- NiSi (nickel silicide) (space group Pmmn): PBEsol unit cell volume (Z = 2) 45.20 Å³
- NaCl-type BaO: PET-OMat (a learned potential that was trained on PBE), at its own relaxed structure and not DFT's unit-cell volume 176.5 Å³, number of atoms in the cell 8, volume per atom 22.06 Å³
- NaMgNpBr6 (sodium magnesium neptunium bromide) (space group P-31c): r2SCAN+U unit-cell volume (Z = 2) 575.6 Å³
- SrAl2Sb2O7 (space group R32): r²SCAN unit cell volume (hexagonal axes, 36 atoms) 581.0 Å³
- In6AlAs6Sb (space group R3m): PBEsol unit cell volume (hexagonal axes) 1188 Å³, number of atoms in the cell 42, volume per atom 28.28 Å³
- MgZnO2 (magnesium zinc oxide) (space group Pmc21): revPBE+D3(BJ)+U conventional cell volume (8 atoms) 91.04 Å³, volume per atom 11.38 Å³
- Sm8Pd7InSb16 (samarium palladium indium antimonide) (space group I-4m2): PBEsol unit-cell volume (64 atoms) 1500 Å³
- V3C2Si (space group P63/mmc): r²SCAN unit cell volume 125.4 Å³, number of atoms in the cell 12
- Mn9O8Cl2 (space group P-4m2): r2SCAN+U volume of the unit cell 286.3 Å³, number of formula units Z 1
- Y4LuP5 (yttrium lutetium phosphide) (space group I4/m): r²SCAN unit cell volume 451.5 Å³, number of atoms in the cell 20
- In4GaSb5 (indium gallium antimonide) (space group Imm2): SevenNet-0 (machine-learned potential) unit cell volume 704.0 Å³, number of formula units Z 2
- Na16In4GeTe12 (space group I23): r²SCAN cell volume 2004 Å³, number of atoms in the cell 66
- pyrochlore La2Ir2O7: r²SCAN volume of the conventional unit cell 1156 Å³, number of atoms in the cell 88, volume per atom 13.14 Å³
- Sr2AuBi (space group Fm-3m): PBEsol volume of the unit cell (16 atoms) 485.2 Å³
- Cs2K2ZnBi2 intermetallic (space group R-3m): PBEsol cell volume (hexagonal axes, Z = 3) 1003 Å³, volume per atom 47.75 Å³
- Ti3O4 (titanium oxide) (space group Pmmm): r2SCAN+U unit cell volume (7 atoms) 75.53 Å³